{"compound": "scandium aluminate (ScAlO₃)", "space_group": "R32", "method": "DFT (PBE)", "unit-cell volume (hexagonal axes) [Å³]": 310.1, "number of atoms in the cell": 30, "volume per atom [Å³]": 10.34}